First-principles data

Compound & Symmetry & System & Functional & n-type PF_max (averaged over directions, model fitted to full electron-phonon matrix elements) [μW/(cm K²)] \\
\hline
AlCuTeSe & I2$_{1}$2$_{1}$2$_{1}$ & carriers: electrons & a model fitted to full electron-phonon transport (PBEsol, on bands fitted to HSE06's, with spin-orbit coupling) & 13 \\
Ag$_{3}$K$_{3}$As$_{2}$ & R$\bar{3}$m & - & a model fitted to full electron-phonon transport (PBEsol, on bands fitted to HSE06's) & 8.3 \\